Computed values

When Li on Sr's site in SrCa3Hf4O12 (Pm) (in the growth that favours it most) is calculated with r2SCAN with HSE06 band edges (remark: further charges may be stable), the E_f(q = +1, EF = E_VBM) is 1.63 eV, the E_f(q = 0, EF = E_VBM) is 1.92 eV and the E_f(q = -1, EF = E_VBM) is 2.83 eV. When Na5SbS4Cl2 (Amm2, no. 38) is calculated with r2SCAN+rVV10, the dNN(Sb–S) is 2.34 Å and the dNN(Na–Cl) is 2.61 Å.